Simulation summary

Q: What does r2SCAN meta-GGA give for CaPd2In5 (Immm, no. 71)?
A: The hull distance is 66 meV atom⁻¹, the cohesive energy Ec is 3.29 eV atom⁻¹, the density of states at the Fermi level is 0.31 per eV per atom, the unrenormalised electronic heat capacity coefficient is 5.76 mJ/(mol K²) and the ρ_calc is 7.49 g/cm3.

Q: What does r2SCAN meta-GGA give for MgZrSb (I4/mmm, no. 139)?
A: The hull distance is 48 meV atom⁻¹, the cohesive energy Ec is 3.91 eV atom⁻¹, the density of states at the Fermi level is 0.47 per eV per atom, the unrenormalised electronic heat capacity coefficient is 3.33 mJ/(mol K²), the ρ_calc is 5.59 g/cm3 and the formation energy with SOC is -0.589 eV atom⁻¹.

Q: What does r2SCAN meta-GGA give for CaY2Ag3 (P4/mmm, no. 123)?
A: The hull distance is 11 meV atom⁻¹, the cohesive energy Ec is 3.46 eV atom⁻¹, the density of states at the Fermi level is 0.61 per eV per atom, the unrenormalised electronic heat capacity coefficient is 8.64 mJ/(mol K²) and the ρ_calc is 6.18 g/cm3.

Q: What does r2SCAN meta-GGA give for Ni2AsTe (P-6m2, no. 187)?
A: The hull distance is 87 meV atom⁻¹, the cohesive energy Ec is 3.80 eV atom⁻¹, the density of states at the Fermi level is 0.61 per eV per atom, the unrenormalised electronic heat capacity coefficient is 5.76 mJ/(mol K²), the ρ_calc is 8.20 g/cm3 and the formation energy with SOC is -0.182 eV atom⁻¹.

Task: estimate the r2SCAN meta-GGA result for TaFeZn (R-3m, no. 166).
Answer: hull distance 17 meV atom⁻¹, cohesive energy Ec 4.80 eV atom⁻¹, density of states at the Fermi level 0.48 per eV per atom, unrenormalised electronic heat capacity coefficient 3.39 mJ/(mol K²), ρ_calc 12.04 g/cm3 and formation energy with SOC -0.107 eV atom⁻¹

Task: estimate the r2SCAN meta-GGA result for Sr3Zn2In3 (Cmcm, no. 63).
Answer: hull distance 23 meV atom⁻¹, cohesive energy Ec 2.40 eV atom⁻¹, density of states at the Fermi level 0.68 per eV per atom, unrenormalised electronic heat capacity coefficient 12.80 mJ/(mol K²) and ρ_calc 5.31 g/cm3

Q: What does r2SCAN meta-GGA give for Sr4In3 (R-3)?
A: The hull distance is 46 meV atom⁻¹, the cohesive energy Ec is 2.51 eV atom⁻¹, the density of states at the Fermi level is 0.59 per eV per atom, the unrenormalised electronic heat capacity coefficient is 9.80 mJ/(mol K²) and the ρ_calc is 4.68 g/cm3.

Task: estimate the r2SCAN meta-GGA result for IrPtGa2 (P4/mmm, no. 123).
Answer: hull distance 89 meV atom⁻¹, cohesive energy Ec 5.11 eV atom⁻¹, density of states at the Fermi level 0.25 per eV per atom, unrenormalised electronic heat capacity coefficient 2.36 mJ/(mol K²), ρ_calc 15.22 g/cm3 and formation energy with SOC -0.452 eV atom⁻¹

Q: What does r2SCAN meta-GGA give for Mg3Rh5Si2 (P4/mbm, no. 127)?
A: The hull distance is 54 meV atom⁻¹, the cohesive energy Ec is 4.89 eV atom⁻¹, the density of states at the Fermi level is 0.31 per eV per atom, the unrenormalised electronic heat capacity coefficient is 7.2 mJ/(mol K²) and the ρ_calc is 7.20 g/cm3.

Q: What does r2SCAN meta-GGA give for ordered Zr0.5Ti0.5Zn3 (P-6m2, no. 187)?
A: The hull distance is 36 meV atom⁻¹, the cohesive energy Ec is 2.65 eV atom⁻¹, the density of states at the Fermi level is 0.53 per eV per atom, the unrenormalised electronic heat capacity coefficient is 5.04 mJ/(mol K²) and the ρ_calc is 7.22 g/cm3.

Q: What does r2SCAN meta-GGA give for Pd8Si2Te (C2/m)?
A: The hull distance is 16 meV atom⁻¹, the cohesive energy Ec is 4.56 eV atom⁻¹, the density of states at the Fermi level is 0.33 per eV per atom, the unrenormalised electronic heat capacity coefficient is 8.6 mJ/(mol K²), the ρ_calc is 10.09 g/cm3 and the formation energy with SOC is -0.513 eV atom⁻¹.

Task: estimate the r2SCAN meta-GGA result for SmCu2Ge2 (I4/mmm, no. 139).
Answer: hull distance 0.0 meV atom⁻¹, density of states at the Fermi level 0.24 per eV per atom, unrenormalised electronic heat capacity coefficient 2.80 mJ/(mol K²) and ρ_calc 8.22 g/cm3

Q: What does r2SCAN meta-GGA give for Cu11Ga (Cmmm, no. 65)?
A: The hull distance is 4 meV atom⁻¹, the cohesive energy Ec is 3.84 eV atom⁻¹, the density of states at the Fermi level is 0.30 per eV per atom, the unrenormalised electronic heat capacity coefficient is 8.6 mJ/(mol K²) and the ρ_calc is 9.11 g/cm3.

Q: What does r2SCAN+U give for Pm5Co2O12 (C2/m, no. 12)?
A: The hull distance is 52 meV atom⁻¹, the density of states at the Fermi level is 0.31 per eV per atom, the unrenormalised electronic heat capacity coefficient is 14.1 mJ/(mol K²), the ρ_calc is 6.65 g/cm3 and the total magnetic moment without the 4f contribution is 3 μB per formula unit.

Task: estimate the r2SCAN+U result for Mn3O5F (Pmn2_1, no. 31).
Answer: hull distance 37 meV atom⁻¹, density of states at the Fermi level 0.14 per eV per atom, unrenormalised electronic heat capacity coefficient 3.06 mJ/(mol K²) and ρ_calc 4.95 g/cm3

Task: estimate the r2SCAN meta-GGA result for Ti2IrGa3 (P63/mmc).
Answer: hull distance 19 meV atom⁻¹, cohesive energy Ec 4.82 eV atom⁻¹, density of states at the Fermi level 0.45 per eV per atom, unrenormalised electronic heat capacity coefficient 6.42 mJ/(mol K²), ρ_calc 8.91 g/cm3 and formation energy with SOC -0.652 eV atom⁻¹

Task: estimate the r2SCAN meta-GGA result for TaNi2Ir (P4/mmm, no. 123).
Answer: hull distance 27 meV atom⁻¹, cohesive energy Ec 6.57 eV atom⁻¹, density of states at the Fermi level 0.21 per eV per atom, unrenormalised electronic heat capacity coefficient 1.96 mJ/(mol K²), ρ_calc 15.6 g/cm3 and formation energy with SOC -0.473 eV atom⁻¹

Task: estimate the r2SCAN meta-GGA result for Pd3AgB (Amm2).
Answer: hull distance 53 meV atom⁻¹, cohesive energy Ec 4.44 eV atom⁻¹, density of states at the Fermi level 0.31 per eV per atom, unrenormalised electronic heat capacity coefficient 3.70 mJ/(mol K²) and ρ_calc 10.26 g/cm3

Q: What does r2SCAN+rVV10 give for Y6CuBr10 (P-1, no. 2)?
A: The hull distance is 4 meV atom⁻¹, the cohesive energy Ec is 4.38 eV atom⁻¹, the density of states at the Fermi level is 0.34 per eV per atom, the unrenormalised electronic heat capacity coefficient is 13.4 mJ/(mol K²) and the ρ_calc is 4.56 g/cm3.

Q: What does r2SCAN meta-GGA give for CaTi2Ir3 (P4/mmm, no. 123)?
A: The hull distance is 0.0 meV atom⁻¹, the cohesive energy Ec is 6.28 eV atom⁻¹, the density of states at the Fermi level is 0.49 per eV per atom, the unrenormalised electronic heat capacity coefficient is 6.96 mJ/(mol K²), the ρ_calc is 11.92 g/cm3 and the formation energy with SOC is -0.803 eV atom⁻¹.

Q: What does r2SCAN meta-GGA give for Ca3Mg2Cu7 (R-3m, no. 166)?
A: The hull distance is 57 meV atom⁻¹, the cohesive energy Ec is 3.14 eV atom⁻¹, the density of states at the Fermi level is 0.51 per eV per atom, the unrenormalised electronic heat capacity coefficient is 14.5 mJ/(mol K²) and the ρ_calc is 4.84 g/cm3.

Task: estimate the r2SCAN+rVV10 result for TlHg3Se2 (C2/m, no. 12).
Answer: hull distance 46 meV atom⁻¹, cohesive energy Ec 1.87 eV atom⁻¹, density of states at the Fermi level 0.003 per eV per atom, unrenormalised electronic heat capacity coefficient 0.048 mJ/(mol K²), ρ_calc 9.70 g/cm3 and formation energy with SOC -0.187 eV atom⁻¹

Task: estimate the r2SCAN meta-GGA result for Ba3LaTc2O9 (P6_3/mmc, no. 194).
Answer: hull distance 18 meV atom⁻¹, cohesive energy Ec 5.87 eV atom⁻¹, density of states at the Fermi level 0.44 per eV per atom, unrenormalised electronic heat capacity coefficient 15.5 mJ/(mol K²) and ρ_calc 6.35 g/cm3

Q: What does r2SCAN meta-GGA give for V3Pd2 (I4/mmm, no. 139)?
A: The hull distance is 0.0 meV atom⁻¹, the cohesive energy Ec is 4.67 eV atom⁻¹, the density of states at the Fermi level is 0.77 per eV per atom, the unrenormalised electronic heat capacity coefficient is 9.05 mJ/(mol K²) and the ρ_calc is 8.63 g/cm3.